Ca4Hf4O11 (space group Pm) was studied in DFT-r2SCAN, where its bulk over shear modulus equals 1.63, its longitudinal sound speed equals 6.25 km/s, its transverse sound speed equals 3.63 km/s, its mean sound speed equals 4.03 km/s, its Debye temperature equals 505 K and its minimum lattice thermal conductivity equals 1.3 W/(m K).
Within r²SCAN + SOC, electrons in CaSn2O5 (space group Cmcm) is found to have a Seebeck coefficient at 300 K (doping 1e+18 per cm³) of -340 μV/K, a Seebeck coefficient at 300 K (doping 1e+19 per cm³) of -158 μV/K and a Seebeck coefficient at 300 K (doping 1e+20 per cm³) of -43 μV/K.
Within Boltzmann equation in r²SCAN+rVV10, Bi2SnTe4 (space group R-3m) is found to have a share of the lattice thermal conductivity that is tunnelling between modes at 300 K by the Boltzmann equation in r2SCAN of 13.00 % and a mean width of the phonons, as a share of their frequency, in r2SCAN with dispersion forces at 300 K of 3.0 %.
europium(III) oxyiodide (space group P4/nmm) was studied in r²SCAN+rVV10, where its colour CIELAB (L*) equals 41, its colour CIELAB (a*) equals -3, its colour CIELAB (b*) equals -2 and its colour CIELAB (C*) equals 4.
SrMg4Rh2 (space group P42/mnm) was studied in DFT-r2SCAN, where its interband ε2 (3 eV) equals 9.2 and its interband ε2 (5 eV) equals 2.7.
Within HSEsol, SrAl2ZrO6 (space group P4/mmm) is found to have a calculated band gap of 3.05 eV.
Within r²SCAN+U, iron orthovanadate-II (at 300 K) is found to have a frequency below which heat is carried (50%) of 80 cm-1 and a frequency below which heat is carried (90%) of 234 cm-1.
Within DFT-r2SCAN, MgCaNi2P2 (space group P-3m1) is found to have a resistivity times mean free path, ρλ (along c) of 18.09 10⁻¹⁶ Ω m².
La5Si3/Ge(001) was studied in DFT-r2SCAN, where its interface energy equals -0.726 J/m².
Within r²SCAN+rVV10, GaSbS3 (space group Pnma) (remark: without LO-TO splitting) is found to have a highest zone-center phonon of 405 cm-1.
Within r²SCAN+rVV10 with HSE06 band edges, Al on Mg's site in AgMg2InSe4 (space group Cm) (site 2a at 0.74 0 0.09, in the growth that favours it most) is found to have a formation energy with Fermi level at valence band top (charge +1) of -0.40 eV, a formation energy with Fermi level at valence band top (charge 0) of 0.73 eV and a formation energy with Fermi level at valence band top (charge -1) of 2.66 eV.
Within EAM (force field), ordered TaW0.8Mo0.2 (space group P4/mmm) is found to have a lowest optical phonon at the zone centre (negative if imaginary) of 50.23 cm⁻¹.